Stillinger-Weber (force field) run on Zn2Cd2S3Se in R3m finished: C44 = 36.96 GPa, Poisson's ratio (Voigt–Reuss–Hill average) = 0.265, polycrystalline longitudinal sound velocity = 5.084 km s⁻¹, aggregate shear-wave velocity VS = 2.875 km s⁻¹, elastic-constant Debye temperature TD = 334.4 K
PET-OMAD-S (machine-learned potential) run on Mo5Nb3 in P-4m2 finished: C44 = 55.19 GPa, Poisson's ratio (Voigt–Reuss–Hill average) = 0.352, polycrystalline longitudinal sound velocity = 5.648 km s⁻¹, aggregate shear-wave velocity VS = 2.698 km s⁻¹, elastic-constant Debye temperature TD = 358.3 K
PET-OMAD-S (machine-learned potential) run on Al3PN2 in P3m1 finished: C44 = 63.14 GPa, Poisson's ratio (Voigt–Reuss–Hill average) = 0.285, Vickers hardness HV from an empirical formula = 10.29 GPa, polycrystalline longitudinal sound velocity = 8.797 km s⁻¹, aggregate shear-wave velocity VS = 4.827 km s⁻¹, elastic-constant Debye temperature TD = 677.2 K
MACE-MPA-0 (machine-learned potential) run on AlCoFe in P63/mmc finished: C44 = 17.89 GPa, Poisson's ratio (Voigt–Reuss–Hill average) = 0.366
SevenNet-l3i5 (machine-learned potential) run on AlNi2Li in P4/mmm finished: C44 = 79.68 GPa, Poisson's ratio (Voigt–Reuss–Hill average) = 0.336
SevenNet-0 (machine-learned potential) run on LuMn2O6 in P-31m finished: C44 = 67.34 GPa, Poisson's ratio (Voigt–Reuss–Hill average) = 0.309, polycrystalline longitudinal sound velocity = 6.074 km s⁻¹, aggregate shear-wave velocity VS = 3.193 km s⁻¹, elastic-constant Debye temperature TD = 474.0 K
optPBE-vdW run on Hg5ZnSe4Te2 in P3m1 finished: C44 = 9.79 GPa, Poisson's ratio (Voigt–Reuss–Hill average) = 0.375, polycrystalline longitudinal sound velocity = 2.735 km s⁻¹, aggregate shear-wave velocity VS = 1.224 km s⁻¹, elastic-constant Debye temperature TD = 129.4 K
MACE-MPA-0 (machine-learned potential) run on Cr2TaC2 in R-3m finished: C44 = 79.33 GPa, Poisson's ratio (Voigt–Reuss–Hill average) = 0.292, polycrystalline longitudinal sound velocity = 6.577 km s⁻¹, aggregate shear-wave velocity VS = 3.564 km s⁻¹, elastic-constant Debye temperature TD = 543.5 K
EAM (force field) run on Ta3Pd2 in I4/mmm finished: C44 = 82.58 GPa, Poisson's ratio (Voigt–Reuss–Hill average) = 0.366
PET-OMat-S (machine-learned potential) run on Rh12Mn2MoCr in I4/mmm finished: C44 = 174.2 GPa, Poisson's ratio (Voigt–Reuss–Hill average) = 0.252, polycrystalline longitudinal sound velocity = 5.947 km s⁻¹, aggregate shear-wave velocity VS = 3.423 km s⁻¹, elastic-constant Debye temperature TD = 471.1 K
WC run on MgPbSe2 in P4/mmm finished: C44 = 22.08 GPa, Poisson's ratio (Voigt–Reuss–Hill average) = 0.258, polycrystalline longitudinal sound velocity = 4.042 km s⁻¹, aggregate shear-wave velocity VS = 2.307 km s⁻¹, elastic-constant Debye temperature TD = 259.0 K
r²SCAN run on Fe4TaV in F-43m (remark: doubtful: the cells may be in different spin or electronic states, so their differences needn't come from the stated change) finished: C44 = 119.1 GPa, maximum local spin moment = 2.415 μB
MACE-MPA-0 (machine-learned potential) run on CaSr2BaSb2O in I4mm finished: C44 = 17.96 GPa, Poisson's ratio (Voigt–Reuss–Hill average) = 0.240, polycrystalline longitudinal sound velocity = 3.723 km s⁻¹, aggregate shear-wave velocity VS = 2.176 km s⁻¹, elastic-constant Debye temperature TD = 227.8 K
PET-OMAD-S (machine-learned potential) run on ScCdPS in R3m, using the CdInPS cell parameters finished: C44 = 8.36 GPa, Poisson's ratio (Voigt–Reuss–Hill average) = 0.419, polycrystalline longitudinal sound velocity = 4.625 km s⁻¹, aggregate shear-wave velocity VS = 1.724 km s⁻¹, elastic-constant Debye temperature TD = 198.9 K
MACE-MPA-0 (machine-learned potential) run on In3PTe2 in I4/mmm (remark: doubtful: it relaxed to a cell whose proportions differ from the given one's by over 8%) finished: C44 = 15.47 GPa, Poisson's ratio (Voigt–Reuss–Hill average) = 0.286, polycrystalline longitudinal sound velocity = 3.142 km s⁻¹, aggregate shear-wave velocity VS = 1.721 km s⁻¹, elastic-constant Debye temperature TD = 187.8 K
PET-OMAD-S (machine-learned potential) run on AlZn2Y4In in R-3m finished: C44 = 25.15 GPa, Poisson's ratio (Voigt–Reuss–Hill average) = 0.293, polycrystalline longitudinal sound velocity = 4.185 km s⁻¹, aggregate shear-wave velocity VS = 2.264 km s⁻¹, elastic-constant Debye temperature TD = 264.2 K
PET-MAD-S 1.6 (machine-learned potential) run on LiSrP in P4/nmm finished: C44 = 29.40 GPa, Poisson's ratio (Voigt–Reuss–Hill average) = 0.238, polycrystalline longitudinal sound velocity = 5.141 km s⁻¹, aggregate shear-wave velocity VS = 3.016 km s⁻¹, elastic-constant Debye temperature TD = 356.5 K
MACE-MPA-0 (machine-learned potential) run on Zn3RhCa2 in P63/mmc finished: C44 = 34.84 GPa, Poisson's ratio (Voigt–Reuss–Hill average) = 0.294, polycrystalline longitudinal sound velocity = 4.119 km s⁻¹, aggregate shear-wave velocity VS = 2.225 km s⁻¹, elastic-constant Debye temperature TD = 276.1 K
HSE06 run on Al2CoMo in P4/mmm (remark: not the ground state; doubtful) finished: C44 = 125.9 GPa